LiMgPdSn-type TiFeCoSn; r2SCAN; interband imaginary permittivity ε″ at 0.5 eV: 26; interband imaginary permittivity ε″ at 0.75 eV: 29; interband imaginary permittivity ε″ at 1 eV: 20; interband imaginary permittivity ε″ at 1.25 eV: 19; interband imaginary permittivity ε″ at 1.5 eV: 18; interband imaginary permittivity ε″ at 2 eV: 18
Sc<sub>4</sub>Pt<sub>5</sub>In intermetallic [P4/mmm, tetragonal]; r2SCAN; free-carrier plasma energy without interband screening: 5.98 eV; smallest eigenvalue of the unscreened plasma frequency tensor: 4.82 eV; position of the lowest plasmon resonance: 12.06 eV; plasmonic quality factor −ε<sub>1</sub>/ε<sub>2</sub> at 633 nm: 0.64; solar absorptance α<sub>s</sub> (opaque): 36 %; visible light transmittance of a 10 nm film: 47 %
crystalline borazine (BNH<sub>2</sub>), at p = 2 GPa; rVV10; lowest ω<sub>opt</sub>(Γ) (< 0 if imaginary): 64.86 cm-1
MgTiSiO5 [Cc]; r2SCAN; calculated direct gap E<sub>g</sub>^dir: 3.49 eV
AgBi<sub>2</sub>InSe<sub>5</sub> (silver bismuth indium selenide) [Cmc2<sub>1</sub>, orthorhombic]; r²SCAN+rVV10 shifted to the HSE06 gap; calculated optical absorption onset relative to E<sub>g</sub>: 0.46 eV; direct absorption onset at α = 10 μm⁻¹: 2.31 eV; absorption coefficient at 589 nm from direct transitions: 3.5 per μm; ideal PCE at 0.5 μm absorber thickness (direct transitions only): 21.3 %
Ca<sub>8</sub>AgGa<sub>2</sub> intermetallic [C2/m, monoclinic]; r2SCAN; density of states at the Fermi energy: 0.58 per eV per atom
K<sub>2</sub>PdP<sub>2</sub> (potassium palladium phosphide) [Cmcm, orthorhombic], at a temperature of 300 K; r²SCAN+rVV10; frequency at 50% cumulative lattice thermal conductivity: 40 cm-1; frequency at 90% cumulative lattice thermal conductivity: 119 cm-1
ordered Ba<sub>0.5</sub>Sr<sub>0.5</sub>AlF<sub>5</sub> [C2, monoclinic], cell parameters taken from BaSrGa<sub>2</sub>F<sub>10</sub>; HSE06; electron effective mass m*: 0.55 m_e
Tl<sub>2</sub>Pt<sub>5</sub>S<sub>6</sub> (thallium platinum sulfide) [P2<sub>1</sub>/c, monoclinic]; r2SCAN; elastic constant C<sub>46</sub>: 1.7 GPa
Sr<sub>2</sub>MnO<sub>2</sub>F<sub>2</sub> [I4/mmm, tetragonal]; PBEsol (remark: not the ground state; doubtful: the run may have ended in a false, metastable or unconverged electronic or spin state); lowest ω<sub>opt</sub>(Γ) (< 0 if imaginary): 119.6 cm-1
HfZr<sub>2</sub>NiIr<sub>2</sub>Al<sub>3</sub> [Amm2, orthorhombic]; r2SCAN; elastic constant C<sub>11</sub>: 198 GPa; elastic constant C<sub>12</sub>: 155 GPa; elastic constant C<sub>13</sub>: 151 GPa; elastic constant C<sub>22</sub>: 257 GPa; elastic constant C<sub>23</sub>: 101 GPa; elastic constant C<sub>33</sub>: 260 GPa
CsCu<sub>2</sub>TcBr<sub>8</sub> (cesium copper technetium bromide) [C2/m, monoclinic]; r²SCAN+U+rVV10; formation energy: -0.75 eV per atom
YBe<sub>3</sub>P<sub>3</sub> (yttrium beryllium phosphide) [R-3, rhombohedral]; r²SCAN shifted to the HSE06 gap; calculated optical absorption onset relative to E<sub>g</sub>: 0.91 eV; direct absorption onset at α = 10 μm⁻¹: 2.25 eV; absorption coefficient at 589 nm from direct transitions: 6.5 per μm; ideal PCE at 0.5 μm absorber thickness (direct transitions only): 11.2 %
Tl3AgU2Te6 [C2/m]; r²SCAN+rVV10; calculated band gap including spin-orbit coupling: 0.00 eV
ZnP<sub>2</sub>S<sub>6</sub> [C2/c, monoclinic]; r2SCAN; energy above the hull (EAH): 45 meV atom⁻¹; atomization energy per atom: 3.24 eV per atom; density: 2.67 g/cm³
Mo<sub>2</sub>Pd<sub>9</sub>Cu intermetallic [P4/mmm, tetragonal]; r2SCAN; shortest Mo–Pd bond length: 2.66 Å; distance between nearest palladium atoms: 2.74 Å; shortest Pd–Cu bond length: 2.75 Å
BaSr<sub>2</sub>S<sub>3</sub> (barium strontium sulfide) [P-3m1, trigonal], holes; HSE06+SOC; peak thermoelectric power factor per relaxation time at room temperature for a thermopower magnitude of 100 μV/K or more: 10 ×10¹⁰ W/(m K² s)
Ba3CaFe2O9 [P63/mmc]; r²SCAN+U; V<sub>zz</sub> at the Ca nucleus: 0.39 ×10²¹ V/m²; electric field gradient asymmetry η at the calcium nucleus: 0.00; unsigned quadrupole coupling constant (QCC) of Ca: 0.380 MHz; max. NQR freq. (Ca): 0.081 MHz; V<sub>zz</sub> at the Fe nucleus: -0.24 ×10²¹ V/m²; electric field gradient asymmetry η at the iron nucleus: 0.00
Nb<sub>2</sub>MoO<sub>8</sub> (niobium molybdenum oxide) [P1, triclinic], point defect N<sub>O</sub>, Wyckoff site 1a, x = 0.24, y = 0.58, z = 0.63; HSE06 (remark: further charges may be stable); ε(3+/-) − E<sub>v</sub>: 1.51 eV; E<sub>c</sub> − ε(3+/-): 1.78 eV
HfGeO<sub>4</sub> [I4<sub>1</sub>/amd, tetragonal], holes; r²SCAN+SOC; maximum PF/τ at room temperature: 24 ×10¹⁰ W/(m K² s); maximum PF/τ at 600 K: 48 ×10¹⁰ W/(m K² s); maximum PF/τ at 900 K: 58 ×10¹⁰ W/(m K² s)
RbC<sub>4</sub>N<sub>5</sub> [P2<sub>1</sub>/c, monoclinic]; r2SCAN; maximum phonon frequency: 2302 cm-1; highest zone-center longitudinal optical phonon frequency: 2302 cm-1; ⟨ω<sub>ph</sub>⟩: 653 cm-1; θ<sub>D</sub> (from mean phonon frequency): 1254 K; widest phononic band gap: 786 cm-1; zero-point energy: 121.5 meV atom⁻¹
Mg<sub>3</sub>SeTe<sub>2</sub> [I-4m2, tetragonal]; PBEsol; cell volume per atom: 30.8 Å³ per atom
CaCu<sub>3</sub>Mn<sub>3</sub>TiO<sub>12</sub> [Im-3, cubic], random mixed crystal; r²SCAN+U; cell volume per atom: 9.5 Å³ per atom
LiBaDyTe<sub>3</sub> (lithium barium dysprosium telluride) [Cmcm, orthorhombic]; r²SCAN+rVV10; hole mass parallel to the c-axis: 0.28 m_e; a-axis hole mass m<sub>h</sub>,a: 0.82 m_e; m<sub>h</sub>* along b: 1.0 m_e